Simulation summary

formula  symmetry  theory  result
LiYbPb  P-6m2  r2SCAN  energy above hull (E_hull) 0.0 meV per atom; cohesive energy of the solid 2.73 eV per atom; electronic density of states at the Fermi level N(E_F) 1.24 per eV per atom; band-structure Sommerfeld coefficient γ_band 8.73 mJ/(mol K²); density 8.69 g/cc; spin-orbit-corrected formation energy per atom -0.619 eV per atom
W4Mo5  I4/mmm  r2SCAN  energy above hull (E_hull) 12 meV per atom; cohesive energy of the solid 6.66 eV per atom; electronic density of states at the Fermi level N(E_F) 0.45 per eV per atom; band-structure Sommerfeld coefficient γ_band 9.45 mJ/(mol K²); density 14.23 g/cc; spin-orbit-corrected formation energy per atom 0.012 eV per atom
MgNi4Ga8  I4/mmm  r2SCAN  energy above hull (E_hull) 90 meV per atom; cohesive energy of the solid 3.58 eV per atom; electronic density of states at the Fermi level N(E_F) 0.37 per eV per atom; band-structure Sommerfeld coefficient γ_band 11.4 mJ/(mol K²); density 7.49 g/cc
Hf2NiGeSi  C2/m  r2SCAN  energy above hull (E_hull) 0.0 meV per atom; cohesive energy of the solid 6.01 eV per atom; electronic density of states at the Fermi level N(E_F) 0.55 per eV per atom; band-structure Sommerfeld coefficient γ_band 6.45 mJ/(mol K²); density 10.81 g/cc; spin-orbit-corrected formation energy per atom -0.828 eV per atom